## HfZrHg2 (P4mm, No. 99)
MACE-MPA-0 (machine-learned potential) results
unit cell volume: 86.91 Å³
number of formula units Z: 1

## Cu2AgZn (P4/mmm, No. 123)
MACE-MPA-0 (machine-learned potential) results
unit cell volume (Z = 1): 56.29 Å³

## Sm3ReO7 (Amm2)
r²SCAN results
unit cell volume (Z = 4): 603.2 Å³

## Y3FeB7 (Cmcm, No. 63)
GGA-PBE results
unit cell volume: 498.1 Å³
number of formula units Z: 4

## V10S21 (P-1, No. 2)
r²SCAN+rVV10 results
unit cell volume (62 atoms): 1151 Å³

## Sr10Fe10O29 (Pmmm, No. 47)
r²SCAN+U results
unit cell volume (Z = 1): 575.3 Å³

## Fr3EuF6 (R-3m, No. 166)
r²SCAN results
unit cell volume (hexagonal axes, Z = 3): 817.2 Å³

## AgCu2Bi (F-43m, No. 216)
r²SCAN results
unit cell volume: 284.8 Å³
number of atoms in the cell: 16

## InBr3 (indium tribromide) (P2_1/c, No. 14)
DFT-LDA results
unit cell volume (Z = 4): 499.3 Å³

## LaMnSbO (P4/nmm, No. 129)
r²SCAN results
unit cell volume: 173.3 Å³
number of formula units Z: 2

## GeSi4C5 (P3m1, No. 156)
PET-MAD-S 1.6 (machine-learned potential) results
unit cell volume: 106.7 Å³
number of formula units Z: 1

## Hf6P2As (P-62m, No. 189)
HISS+SOC results
unit cell volume: 162.7 Å³
number of atoms in the cell: 9